Calculated properties

[r²SCAN+rVV10 with HSE06 band edges] CsS (011)/strontium titanate (110) heterointerface: VBM of the film relative to the substrate = 1.97 eV, CBM of the film relative to the substrate = 1.34 eV
[r²SCAN+rVV10 with HSE06 band edges] potassium bismuthide (10-11)/manganese(II) oxide (100) heterointerface: VBM of the film relative to the substrate = 1.55 eV, CBM of the film relative to the substrate = -1.29 eV